Simulation summary

* PbS(100)/CaS(100): r2SCAN+rVV10 W_sep 0.973 J/m2, smallest cross-interface atomic separation 2.83 Å, interfacial dipole 0.270 eV
* KI(100)/Bi2Se3(0001): r2SCAN+rVV10 W_sep 0.214 J/m2, smallest cross-interface atomic separation 3.66 Å, interfacial dipole -0.161 eV